Calculated properties

Calculations on chalcopyrite CuGaSe2 [I-42d] with DFT-HSE06 yield a cell volume V of 354.5 Å³ and a number of formula units Z of 4. Calculations on full-Heusler Fe<sub>2</sub>MnP with DFT-r2SCAN yield a cell volume V (16 atoms) of 170.9 Å³. With PET-OMAD-S+D3(BJ) (machine-learned potential), we obtain for C3H7NO2 [P-1] a cell volume V (26 atoms) of 228.9 Å³ and a volume per atom of 8.802 Å³. With SevenNet-0 (machine-learned potential), we obtain for HfSc<sub>2</sub>CaO<sub>6</sub> [P4/mmm, tetragonal] a cell volume V (10 atoms) of 126.1 Å³. Calculations on Zn<sub>2</sub>SrGe<sub>2</sub> [I4/mmm, tetragonal] with SevenNet-l3i5 (machine-learned potential) yield a cell volume V (10 atoms) of 210.9 Å³. With SevenNet-l3i5 (machine-learned potential), we obtain for ScGaN2 [P-4m2] a cell volume V (4 atoms) of 53.00 Å³. Calculations on GeSi4C [P3m1] with DFT-PBEsol yield a cell volume V of 101.6 Å³, a number of formula units Z of 1 and a volume per atom of 16.93 Å³. With PBE+D3(BJ), we obtain for beta-hafnium nitride bromide a cell volume V (hexagonal axes) of 327.9 Å³, a number of atoms in the cell of 18 and a volume per atom of 18.22 Å³. With MACE-MPA-0 (machine-learned potential), we obtain for V3PtN [Pm-3m] a cell volume V of 60.66 Å³, a number of formula units Z of 1 and a volume per atom of 12.13 Å³. Calculations on Zr2SnSi3 [C2221] with DFT-r2SCAN yield a cell volume V of 436.1 Å³ and a number of formula units Z of 4. Calculations on Mg<sub>6</sub>Te<sub>5</sub>Se [P31m, trigonal] with MACE-MPA-0 (machine-learned potential) yield a cell volume V of 397.4 Å³ and a number of formula units Z of 1. Calculations on SrRuRhP2 [I-4m2] with DFT-HSE06 yield a cell volume V (10 atoms) of 183.0 Å³. Calculations on In<sub>3</sub>La [Pm-3m, cubic] with MACE-MPA-0 (machine-learned potential) yield a cell volume V (Z = 1) of 110.1 Å³. Calculations on lead metasilicate [Pm-3m, cubic] with DFT (LDA) yield a cell volume V (Z = 1) of 49.47 Å³. With mBEEF, we obtain for CdPb<sub>4</sub>STe<sub>4</sub> [R-3m, rhombohedral] a cell volume V (hexagonal axes) of 943.2 Å³ and a number of atoms in the cell of 30. With EAM (force field), we obtain for Al<sub>2</sub>CuTi [P4/mmm, tetragonal] (remark: doubtful: it relaxed to a cell whose proportions differ from the given one's by over 8%) a cell volume V of 63.25 Å³, a number of formula units Z of 1 and a volume per atom of 15.81 Å³. Calculations on CrMn<sub>2</sub>Cl<sub>6</sub> [C2/m, monoclinic] with r2SCAN+U yield a cell volume V of 433.1 Å³, a number of atoms in the cell of 18 and a volume per atom of 24.06 Å³. With DFT-r2SCAN, we obtain for PbCaS<sub>2</sub> [C2/m, monoclinic] a cell volume V of 601.7 Å³ and a number of atoms in the cell of 24. Calculations on PdLa<sub>5</sub>Se<sub>8</sub> [I-4, tetragonal] with r2SCAN+rVV10 yield a cell volume V (28 atoms) of 728.3 Å³. Calculations on Sr2AuGeSi2 [Fmmm] with DFT-r2SCAN yield a cell volume V (48 atoms) of 1154 Å³ and a volume per atom of 24.04 Å³. With DFT-HSE06, we obtain for CsLaS2 [R-3m] a cell volume V (hexagonal axes, Z = 3) of 392.2 Å³. Calculations on Ga<sub>2</sub>Y<sub>6</sub>CN [P4/mmm, tetragonal] with DFT (LDA) yield a cell volume V of 209.7 Å³ and a number of formula units Z of 1. With r2SCAN+rVV10, we obtain for In<sub>4</sub>NiC<sub>2</sub> [P-3, trigonal] a cell volume V of 1184 Å³, a number of formula units Z of 9 and a volume per atom of 18.79 Å³. Calculations on MgRh2Si [Fm-3m] with DFT-r2SCAN yield a cell volume V (16 atoms) of 210.7 Å³ and a volume per atom of 13.17 Å³.